Simulation summary

| formula | symmetry | theory | result |
|---|---|---|---|
| AgCuO2 | Pmmm | r2SCAN meta-GGA | lowest q = 0 optical phonon frequency ν_opt (minus sign if imaginary) 97.91 cm^-1; coefficient of linear expansion at 300 K averaged over the three principal axes 4.825 ×10⁻⁶ K⁻¹; heat-capacity-weighted average of the mode Grüneisen parameters at 300 K 0.601; CP(T = 300 K) 84.36 J/(mol K); S(298.15 K) 102.92 J/(mol K) |
| CdInPTe | R3m | PET-OMAD-S (machine-learned potential) | lowest q = 0 optical phonon frequency ν_opt (minus sign if imaginary) 38.88 cm^-1; coefficient of linear expansion at 300 K averaged over the three principal axes 4.132 ×10⁻⁶ K⁻¹; heat-capacity-weighted average of the mode Grüneisen parameters at 300 K 0.469; CP(T = 300 K) 94.56 J/(mol K); S(298.15 K) 159.40 J/(mol K) |
| SrAuAs | P63/mmc | PET-OMAD-S (machine-learned potential) | lowest q = 0 optical phonon frequency ν_opt (minus sign if imaginary) 52.75 cm^-1; coefficient of linear expansion at 300 K averaged over the three principal axes 10.26 ×10⁻⁶ K⁻¹; linear thermal expansivity normal to the c-axis at 300 K 15.18 ×10⁻⁶ K⁻¹; c-axis coefficient of thermal expansion (CTE) at 300 K 0.416 ×10⁻⁶ K⁻¹; heat-capacity-weighted average of the mode Grüneisen parameters at 300 K 1.062; CP(T = 300 K) 73.53 J/(mol K) |
| Ti2MoCu | Fm-3m | r2SCAN meta-GGA | lowest q = 0 optical phonon frequency ν_opt (minus sign if imaginary) 185.3 cm^-1; coefficient of linear expansion at 300 K averaged over the three principal axes 8.222 ×10⁻⁶ K⁻¹; heat-capacity-weighted average of the mode Grüneisen parameters at 300 K 1.546; CP(T = 300 K) 95.88 J/(mol K); S(298.15 K) 118.92 J/(mol K) |
| PdRhIn2 | Fm-3m | r2SCAN meta-GGA | lowest q = 0 optical phonon frequency ν_opt (minus sign if imaginary) 104.3 cm^-1; coefficient of linear expansion at 300 K averaged over the three principal axes 15.09 ×10⁻⁶ K⁻¹; heat-capacity-weighted average of the mode Grüneisen parameters at 300 K 2.878; CP(T = 300 K) 102.12 J/(mol K); S(298.15 K) 167.88 J/(mol K) |
| RhBiS | P213 | r2SCAN meta-GGA | lowest q = 0 optical phonon frequency ν_opt (minus sign if imaginary) 81.97 cm^-1; coefficient of linear expansion at 300 K averaged over the three principal axes 8.384 ×10⁻⁶ K⁻¹; heat-capacity-weighted average of the mode Grüneisen parameters at 300 K 1.541; CP(T = 300 K) 70.14 J/(mol K); S(298.15 K) 94.23 J/(mol K) |
| In4P2AsSb | I-4 | DFT (PBEsol) | lowest q = 0 optical phonon frequency ν_opt (minus sign if imaginary) 49.36 cm^-1; coefficient of linear expansion at 300 K averaged over the three principal axes 4.419 ×10⁻⁶ K⁻¹; heat-capacity-weighted average of the mode Grüneisen parameters at 300 K 0.544; CP(T = 300 K) 187.28 J/(mol K); S(298.15 K) 296.72 J/(mol K) |
| BeCdGe2P4 | I-4 | PET-OMAD-S (machine-learned potential) | lowest q = 0 optical phonon frequency ν_opt (minus sign if imaginary) 88.53 cm^-1; coefficient of linear expansion at 300 K averaged over the three principal axes 4.737 ×10⁻⁶ K⁻¹; heat-capacity-weighted average of the mode Grüneisen parameters at 300 K 0.627; CP(T = 300 K) 170.16 J/(mol K); S(298.15 K) 201.44 J/(mol K) |
| ScNb2B6 | P6/mmm | DFT (PBEsol) | lowest q = 0 optical phonon frequency ν_opt (minus sign if imaginary) 239.5 cm^-1; coefficient of linear expansion at 300 K averaged over the three principal axes 5.018 ×10⁻⁶ K⁻¹; heat-capacity-weighted average of the mode Grüneisen parameters at 300 K 1.442; CP(T = 300 K) 141.39 J/(mol K); S(298.15 K) 100.44 J/(mol K) |
| HfSnO4 | Pmmm | r2SCAN meta-GGA | lowest q = 0 optical phonon frequency ν_opt (minus sign if imaginary) 64.22 cm^-1; coefficient of linear expansion at 300 K averaged over the three principal axes 2.733 ×10⁻⁶ K⁻¹; heat-capacity-weighted average of the mode Grüneisen parameters at 300 K 0.703; CP(T = 300 K) 112.86 J/(mol K); S(298.15 K) 112.80 J/(mol K) |
| Ba2ScTaO6 | C2/m | DFT (PBEsol) | lowest q = 0 optical phonon frequency ν_opt (minus sign if imaginary) 85.61 cm^-1; coefficient of linear expansion at 300 K averaged over the three principal axes 7.590 ×10⁻⁶ K⁻¹; heat-capacity-weighted average of the mode Grüneisen parameters at 300 K 1.503; CP(T = 300 K) 207.2 J/(mol K); S(298.15 K) 238.6 J/(mol K) |
| BeHg3Te4 | I-42m | DFT (PBEsol) | lowest q = 0 optical phonon frequency ν_opt (minus sign if imaginary) 24.53 cm^-1; coefficient of linear expansion at 300 K averaged over the three principal axes 6.774 ×10⁻⁶ K⁻¹; heat-capacity-weighted average of the mode Grüneisen parameters at 300 K 0.733; CP(T = 300 K) 190.08 J/(mol K); S(298.15 K) 372.40 J/(mol K) |